formula; space group; case; method; remark; result
chalcopyrite BeSnAs₂; -; Cr substituting for Sn (CrSn), under the most favorable growth conditions for the defect; r²SCAN with HSE06 band edges; -; "defect formation energy at the valence band maximum (q = 0) 1.35 eV; defect formation energy at the valence band maximum (q = -1) 1.88 eV; defect formation energy at the valence band maximum (q = -2) 3.13 eV"
AlGeO₃; #162; at 5 GPa; r2SCAN; -; "lowest zone-centre optic mode frequency (negative when imaginary) 204.4 cm⁻¹; κ_l,avg (300 K) 53.15 W/mK; κ_lat ⊥ c at 300 K 60.41 W/mK; phonon thermal conductivity along the c-axis at 300 K 38.61 W/mK; lattice thermal conductivity (κ_xx + κ_yy + κ_zz)/3 at 300 K with one isotope per element 55.29 W/mK"
ordered MgTe₀.₅S₀.₅; #8; -; SCAN+rVV10; -; cell volume per atom 27.3 A^3/atom
amorphous Si₀.₅₁₄N₀.₄₈₆:H (30 at.% H, ρ = 2.530 g/cm³); -; -; r²SCAN+rVV10; a learned potential made the glass; system pressure 4.2 GPa
CeRuAl; #62; -; r2SCAN; -; mean interband ε″ (800–2500 nm) 40
La₄RhAu₃; #25; -; r2SCAN; -; "La-5d N(E_F) per eV per La atom 0.86; La-4f N(E_F) per eV per La atom 0.096; Rh-4d N(E_F) per eV per Rh atom 0.20; Au-5d N(E_F) per eV per Au atom 0.048"
BaMg₂LaFe; #123; under biaxial strain of -1% in the (001) plane; PBEsol; -; cell volume per atom 26.9 A^3/atom
(001) Sr₅Pd₂In surface; #140; outermost layer a half-occupied layer of In, subsurface 2 Sr; r2SCAN; -; mean in-plane tensile surface stress 0.0 N/m